Simulation summary

According to DFT (r2SCAN), Al4BaKSi4 (space group P4/mmm) has a cell volume (Z = 1) of 235.0 Å³ and a volume per atom of 23.50 Å³.